Computed values

When BiO₈PuY₂ [Cmmm, orthorhombic] is calculated with r2SCAN+U, the Bader volume averaged over Y sites is 12.5 Å³, the Bader volume averaged over Bi sites is 13.0 Å³, the Bader volume averaged over Pu sites is 15.4 Å³ and the Bader volume averaged over O sites is 15.1 Å³.
We ran r2SCAN+rVV10 with HSE06 band edges on a substitutional Cl impurity at the S site in rocksalt SSr [Fm3̄m, cubic] (in the growth environment that most promotes this defect) and found that its energy of defect formation with the Fermi level at the gap centre is -1.45 eV.
We ran r2SCAN with HSE06 band edges on a native Cs interstitial in Cs₃H₅Zn [I4/mcm, tetragonal] (host decomposition products as atomic reservoirs) and found that its energy of defect formation with the Fermi level at the gap centre is 1.02 eV.
When L10 PtV (for T = 600 K) is calculated with DFT (r2SCAN), the 50% thermal conductivity accumulation frequency at 100 nm grain size is 112 1/cm and the 90% thermal conductivity accumulation frequency at 100 nm grain size is 198 1/cm.
When Mo₅NbTa₂ [I4/mmm, tetragonal] is calculated with DFT (r2SCAN), the modulus of rigidity is 99.2 GPa, the elastic modulus is 262 GPa, the ν is 0.32, the calculated density is 11.8 g/cm^3, the hydrostatic bulk modulus is 246 GPa and the universal anisotropy index (5G_V/GR + KV/KR − 6) is 0.39.
We ran r2SCAN+U on HfNiO₆Te [P3̄1c, trigonal] and found that its enthalpy of formation is -2.0 eV atom⁻¹.
We ran DFT-PBEsol on InCu5 [P-3m1] and found that its DOS near EF (about ±0.4 eV) is 0.310 states/eV per atom.
We ran r2SCAN+rVV10 on CsPuCl14 [C2] and found that its DOS(EF) is 0.21 per eV per atom.
We ran PET-MAD-S 1.6 (machine-learned potential) on Cs2SrCaH6 [Fm-3m] and found that its lowest ω_opt(Γ) (< 0 if imaginary) is 73.47 1/cm.
We ran r2SCAN+rVV10 on Cl₇Ga₃Hf [Cm, monoclinic] and found that its enthalpy of formation is -1.4 eV atom⁻¹.
We ran DFT (r2SCAN) on SrCa2Pt2Zn2P4 [P-3m1] and found that its mean atomic volume is 20 Å3/atom.
We ran r2SCAN+rVV10 and r2SCAN on AlBa₂BiS₅ [Cmc2₁, orthorhombic] and found that its longitudinal e_max is 0.28 C m⁻², its maximum longitudinal piezoelectric coefficient d33* is 4.6 pC/N, its maximum shear piezoelectric charge constant is 8.8 pC/N, its absolute hydrostatic piezoelectric constant dh is 2.1 pC/N, its maximum longitudinal piezoelectric voltage coefficient is 37.4 mV m/N and its largest electromechanical coupling k_t² is 0.4 %.
When BaCr₄La₄O₁₅Ti [C2/c, monoclinic] is calculated with r2SCAN+U, the net magnetization is 0.0 μB/atom.
We ran DFT (r2SCAN) on the (001) surface of AsBaO₆V [P2₁/c, monoclinic] (terminated by O over BaV, from the bulk band edges) and found that its surface EA is 4.5 eV.
We ran DFT (r2SCAN) on Ru2SiS4 [Fd-3m] and found that its K0 is 119 GPa.
We ran DFT (r2SCAN) on S₃TbYb [Cmcm, orthorhombic] and found that its dNN(Yb–S) is 2.63 Å and its dNN(Tb–S) is 2.72 Å.
When Nb on Ti's site in Ba2HfTiO6 [P4mm] is calculated with DD-RSH-CAM (remark: further charges may be stable), the charge-state transition level (+/0) referenced to the VBM is 3.80 eV.
We ran r2SCAN with HSE06 band edges on a substitutional Cl impurity at the S site in beta-LaS₂ (Wyckoff position 8d at (0.13, 0.57, 0.24)) and found that its charge-state transition level (+/0) referenced to the VBM is 1.29 eV and its charge-state transition level (+/0) under the CBM is 0.02 eV.
We ran DFT (r2SCAN) on GeHfOs [P6̄2m, hexagonal] and found that its enthalpy of formation is -0.6 eV atom⁻¹.
We ran DFT (r2SCAN) on Au₃Ga₇La [R3̄c, rhombohedral] and found that its intraband plasma frequency is 3.38 eV, its root mean square (RMS) electron velocity on the Fermi surface is 6.39 ×10⁵ m/s, its product of electrical resistivity ρ and carrier mean free path λ is 29.3 ×10⁻¹⁶ Ω m², its ωp,min is 2.02 eV, its Drude plasma energy (maximum over directions) is 3.88 eV and its ρλ product along the best axis is 23.0 ×10⁻¹⁶ Ω m².
We ran r2SCAN+rVV10 on NiAs(101̄0) on top of AlGaN₂(100) [wurtzite (11-20)] and found that its shortest nearest-neighbor distance across the interface is 1.92 Å and its potential step due to the interface dipole is 1.00 eV.
We ran r2SCAN+rVV10 on AgAlSe₂(101) on top of NbRuSb(100) and found that its interface separation energy is 1.47 J m⁻², its shortest nearest-neighbor distance across the interface is 2.50 Å and its potential step due to the interface dipole is 1.16 eV.
We ran DFT (r2SCAN) on PPt₅Zn [P4/mmm, tetragonal] (at 10 GPa) and found that its relative volume change is -3.791 %.
When Ge₆V₆Y [P6/mmm, hexagonal] is calculated with DFT (r2SCAN), the Im ε_inter at ħω = 3 eV is 14 and the Im ε_inter at ħω = 5 eV is 16.
We ran r2SCAN+rVV10 on the (11-20) surface of Hg5Te4Se [R3m] (ending in Hg5Te4Se over Hg5Te4Se) and found that its displacement of surface tellurium atoms away from the middle of the slab is 0.30 Å and its displacement of surface selenium atoms away from the middle of the slab is -0.09 Å.
We ran r2SCAN+U+rVV10 on Br₆CoZr [C2/c, monoclinic] and found that its rms displacement of Co along the a axis at 298 K is 0.143 Å, its root-mean-square displacement of cobalt atoms along b at 298 K is 0.133 Å, its rms displacement of Co along c at 298 K is 0.151 Å, its rms displacement of Zr along the a axis at 298 K is 0.126 Å, its root-mean-square displacement of zirconium atoms along b at 298 K is 0.124 Å and its rms displacement of Zr along c at 298 K is 0.148 Å.
We ran r2SCAN+rVV10 on the (001) surface of C₁₄Cs₃ [C2/m, monoclinic] and found that its specific surface energy is 0.2 J m⁻².
We ran r2SCAN+rVV10 on C₁₆H₁₆ClNO₂S₂ [Pc, monoclinic] and found that its dNN(C–H) is 1.08 Å, its dNN(C–O) is 1.21 Å, its dNN(C–N) is 1.34 Å, its C–C nearest-neighbor distance is 1.36 Å, its dNN(C–S) is 1.67 Å and its dNN(C–Cl) is 1.73 Å.
We ran r2SCAN+rVV10 shifted to the HSE06 gap on C₁₃H₁₀Cl₂O₃ [P1̄, triclinic] and found that its refractive index n at 38° from [010] (λ = 589 nm) is 1.57, its RI at 589 nm (vibration direction 26° from a) is 1.95 and its principal index of refraction at λ = 589 nm with vibration direction 19° from c is 2.03.
We ran DFT (r2SCAN) on LiS₅Sr₂U [Cmc2₁, orthorhombic] and found that its electron effective mass along [001] is 8.9 m0 and its effective mass of electrons along the crystallographic a axis is 10 m0.
We ran rev-vdW-DF2 on Ge₂O₂PtRb₆S₆ [P1̄, triclinic] and found that its mean atomic volume is 26 Å3/atom.
When an O vacancy defect in Ca₂O₄Sn [Pbam, orthorhombic] (at (x, y, z) = (0.23, 0.05, 0), Wyckoff 4g) is calculated with r2SCAN with HSE06 band edges (remark: further charges may be stable), the ZPL energy for hole capture by the +1 charge state is 2.79 eV and the mean phonon energy Eph for capture of a hole by the +1 charge state is 47 meV.